SrCaMoTe4 (space group Cmme) | r2SCAN | mass density 5.50 g/cm³ | decomposition energy (negative if stable) 179 meV/atom | atomization energy per atom 3.74 eV per atom | density of states at the Fermi level 0.13 per eV per atom
intermetallic YZrIr (space group No. 62) | r2SCAN | Y 4d PDOS per atom integrated over occupied states 2.0 | Y 4d-band center vs. E_F (occupied states) -2.10 eV | Zr 4d PDOS per atom integrated over occupied states 3.1 | Zr 4d-band center vs. E_F (occupied states) -2.19 eV | Ir 5d PDOS per atom integrated over occupied states 8.0 | Ir 5d-band center vs. E_F (occupied states) -2.96 eV
strontium thulium sulfide SrTm₂S₄ (space group No. 62) | r2SCAN | modulus of elasticity in shear 38.0 GPa | tensile modulus 96.4 GPa | Poisson's ratio σ 0.27 | mass density 5.53 g/cm³ | bulk modulus 68.4 GPa | universal anisotropy factor A_U 0.16 [lab value: density = 5.58 g/cm³ (CaFe2O4 type, X-ray density)]
lithium cerium thorium selenide Li₂CeThSe₄ (space group No. 10) | r2SCAN | average volume per atom 24.8 A^3/atom
CaScCu2 (space group P4/mmm) | r2SCAN | stiffness matrix element C11 89.0 GPa | stiffness matrix element C12 45.8 GPa | stiffness matrix element C13 38.5 GPa | stiffness matrix element C33 108 GPa | stiffness matrix element C44 24.4 GPa | stiffness matrix element C66 34.4 GPa
ditungsten carbide (010) [Pbcn]/tantalum pentoxide (110) [C2/c] junction | r2SCAN+rVV10 (remark: this method failed a lab check: work of separation) | W_sep 2.08 J/m^2
barium scandium telluride Ba₃ScTe₅ (space group No. 193), hole carriers | r2SCAN + spin-orbit coupling (remark: The undoped crystal's own electrons and holes change the coefficient by 10 μV/K or more up to 10²⁰ per cm³ at 300 K, up to 10²¹ at 600 K and up to 10²¹ at 900 K, and the second set's often at heavier doping and lower temperature too. Those values, of which some even have their sign reversed, hang on the overlap, and on giving electrons and holes the same relaxation time. r2SCAN can close a real gap. HSE06 gives these bands no gap) | maximum PF/τ at 300 K 0.054 ×10¹⁰ W/(m K² s) | maximum PF/τ at 900 K 0.16 ×10¹⁰ W/(m K² s)
Sm2Be2GeO7 (space group P-421m) | r2SCAN | Sm 5d PDOS per atom integrated over occupied states 1.1 | occupied Sm 5d band center relative to the valence band maximum -2.16 eV | Ge 4s PDOS per atom integrated over occupied states 0.5 | occupied Ge 4s band center relative to the valence band maximum -7.09 eV | Ge 4p PDOS per atom integrated over occupied states 1.0 | occupied Ge 4p band center relative to the valence band maximum -4.22 eV
ordered Sr₀.₈Ca₀.₂S (space group No. 139) | HSE06 | lowest optical phonon frequency at Γ (imaginary shown as negative) 55.54 cm⁻¹
rutile germanium dioxide (space group No. 136), Na_Ge defect, 1 in 16 | r2SCAN | cell spin magnetic moment 2.921 μB | highest spin moment of any atom 0.416 μB
Th2CH2 (space group P-3m1) | r2SCAN+D4 | lowest intraband plasma frequency over all polarization directions 3.44 eV | maximum plasma frequency over all directions 3.81 eV | plasma frequency along the a axis 3.44 eV | ω_p,b 3.44 eV | plasma frequency ω_p along c 3.81 eV | root-mean-square band velocity at E_F 5.88 10⁵ m/s
intermetallic Sr₅Sn₃ (space group No. 140) | HSE06 + spin-orbit coupling | intrinsic thermopower at 300 K -7 μV K⁻¹ | intrinsic thermopower at 600 K -46 μV K⁻¹ | intrinsic thermopower at 900 K -69 μV K⁻¹
hafnium molybdenum silicide Hf₂MoSi₂ (space group No. 127) | r2SCAN | stiffness matrix element C11 324 GPa | stiffness matrix element C12 140 GPa | stiffness matrix element C13 112 GPa | stiffness matrix element C33 278 GPa | stiffness matrix element C44 148 GPa | stiffness matrix element C66 122 GPa
lanthanum palladium aluminum boride La₂Pd₆AlB (space group No. 166) | r2SCAN | mean Bader atomic volume of lanthanum 21.4 Å^3 | mean Bader atomic volume of palladium 21.1 Å^3 | mean Bader atomic volume of aluminum 9.0 Å^3 | mean Bader atomic volume of boron 6.5 Å^3
cesium praseodymium sulfate (space group No. 52) | r2SCAN | average phonon frequency of the Cs atoms 61 cm⁻¹ | average phonon frequency of the Pr atoms 130 cm⁻¹ | average phonon frequency of the S atoms 681 cm⁻¹ | average phonon frequency of the O atoms 505 cm⁻¹
ordered Ba₀.₅Ca₀.₅Au (space group No. 123) | LDA+SOC (remark: doubtful) | average v_F 4.508 10⁵ m/s
NaCaAs (space group F-43m), on the lattice of NaCaP | HSE06 | calculated bandgap energy 2.48 eV
La3Mn4AmO12 (space group Pm) | HSE06 | calculated smallest direct gap 0.40 eV
C₁₃H₁₅AlN₂ (space group No. 2) | r2SCAN+rVV10 | bulk modulus K 11 GPa
Dy₃WO₉B (space group No. 173) | r2SCAN | nonlinear optical Miller delta δ_M 0.014 pm/V
intermetallic LaCoGa₃ (space group No. 107) | r2SCAN | average volume per atom 19.0 A^3/atom
NdRbTeSe (space group No. 160) | r2SCAN+rVV10 | electron effective mass m* 0.52 m₀
potassium copper fluoride K₂CuF₈ (space group No. 12) | r2SCAN | energy above hull (E_hull) 46 meV/atom | atomization energy per atom 2.92 eV per atom | mass density 2.88 g/cm³
copper zirconium telluride Cu₂ZrTe₃ (space group No. 12), (001) surface plane, 7.1 Å film | r2SCAN | specific surface energy 0.34 J/m^2